Within r²SCAN+rVV10, amorphous Al₀.₆Zn₀.₂₇P₀.₁₃O₁.₄₉ (remark: a learned potential made the glass; this method failed its lab check; its conductivities tend to be low) is found to have a k_AF (T = 600 K) of 1.13 W/m-K.
Within r2SCAN, τ-phase Co₂₁U₂B₆ is found to have a DOS(E_F) (with SOC) of 0.86 per eV per atom.